DFT results

* Sn2Si5C [Cmm2, No. 35]: PET-MAD-S 1.6 (machine-learned potential) cell volume 325.4 Å³, number of formula units Z 2
* U2Ni2In [P4/mbm, No. 127]: r2SCAN cell volume (Z = 2) 197.0 Å³
* Cd3BN3 [P4/mmm, No. 123]: rVV10 cell volume 98.13 Å³, number of atoms in the cell 7, volume per atom 14.02 Å³
* MoRh4 [I4/mmm]: PBEsol cell volume 138.4 Å³, number of formula units Z 2
* EuTiN2 [R-3m, No. 166]: r2SCAN cell volume (hexagonal axes, Z = 3) 146.8 Å³, volume per atom 12.23 Å³
* Co2PCl [P-4m2]: PET-OMat-S (machine-learned potential) cell volume (4 atoms) 58.98 Å³, volume per atom 14.75 Å³
* Sr2TiIrO6 [P4/mmm, No. 123]: r2SCAN cell volume (Z = 1) 122.0 Å³
* Hf4MoN5 [R-3m, No. 166]: PBE cell volume (hexagonal axes) 345.9 Å³, number of formula units Z 3
* Ba2CaTi3O9 [Pmm2]: r2SCAN cell volume (Z = 1) 188.7 Å³
* Cu4Bi [I4/m, No. 87]: MACE-MPA-0 (machine-learned potential) cell volume (10 atoms) 152.9 Å³, volume per atom 15.29 Å³
* RaWN3 [C2/m, No. 12]: r2SCAN cell volume (20 atoms) 351.2 Å³
* TiAl [P-6m2, No. 187]: LAK cell volume (2 atoms) 33.95 Å³